Within HISS, Cr2AlC in R3m is found to have a near-Fermi-level density of states (DOS, window half-width ≈ 0.2 eV) of 0.253 states/eV per atom and a ⟨vF⟩ of 4.593 10⁵ m/s. Within DFT-HSE06, YGa in Cmcm (+1% uniaxial strain along [100]) is found to have a near-Fermi-level density of states (DOS, window half-width ≈ 0.2 eV) of 0.621 states/eV per atom, a ⟨vF⟩ of 3.349 10⁵ m/s, a strain energy of 0.701 meV atom⁻¹ and a uniaxial stress (+ tensile, − compressive) of 0.894 GPa. Sc2CrCo3 in R-3m was studied in TM, where its near-Fermi-level density of states (DOS, window half-width ≈ 0.2 eV) equals 0.771 states/eV per atom. Pt2Pd2Zn in Immm was studied in DFT-HSE06, where its near-Fermi-level density of states (DOS, window half-width ≈ 0.2 eV) equals 0.582 states/eV per atom. Within r2SCAN-L, NbTiC2 in P4/mmm is found to have a near-Fermi-level density of states (DOS, window half-width ≈ 0.2 eV) of 0.326 states/eV per atom and a ⟨vF⟩ of 6.207 10⁵ m/s. Hf4Ga2S in C2/m was studied in mBEEF, where its near-Fermi-level density of states (DOS, window half-width ≈ 0.2 eV) equals 0.587 states/eV per atom.